First-principles data

According to r2SCAN+rVV10, Sn<sub>2</sub>InSb [I-42d] has a volume of 35.2 A^3/atom.